DFT results

compound & space group & measured & method & remark & formation energy [eV per atom] \\
\hline
WCl2F & Cmcm & - & r²SCAN+U+rVV10 & - & -1.5 \\
Ni12Y2Si7 & P-6, #174 & - & r2SCAN meta-GGA & - & -0.7 \\
CrFe2Co & P4/mmm & - & r2SCAN meta-GGA & - & 0.1 \\
Ca11Li2Si4S14 & P-3m1, #164 & - & r²SCAN+rVV10 & - & -2.0 \\
Sn5Mg2S5Se2 & R3m, #160 & - & HSE06 hybrid DFT & doubtful: it includes the strain energy of another functional's geometry & -0.6 \\
rock-salt KBr & Fm-3m & formation enthalpy -95.6 kcal/mol & WC & - & -1.8 \\
PbLi2Se3 & Imm2, #44 & - & SG4 & - & -0.6 \\
Bi4As2Se3 & P-3m1 & - & DFT-LDA & - & -0.2 \\
HfWSe2Te2 & P3m1 & - & DFT-LDA & doubtful: it includes the strain energy of another functional's geometry & -0.6 \\
BiCu3Se4 & C2/m, #12 & - & DFT-LDA & doubtful: it includes the strain energy of another functional's geometry & 0.0 \\
copper cadmium germanium sulfide (Cu2CdGeS4) & Aem2, #39 & - & HSE06 hybrid DFT & - & -0.5 \\
InSnTaO6 & P321 & - & r2SCAN meta-GGA & - & -2.3 \\
Al3WTi2 & Cmmm, #65 & - & rev-vdW-DF2 & - & -0.3 \\
Au2Sc2Ba2Te3Se3 & Pm, #6 & - & PET-MAD-S 1.6 (machine-learned potential) & - & -1.4 \\
SnCdAg2Br6 & R3, #146 & - & r²SCAN+rVV10 & - & -0.7 \\
Sr3Ca2Mg4 & P-3m1 & - & r2SCAN meta-GGA & - & 0.0 \\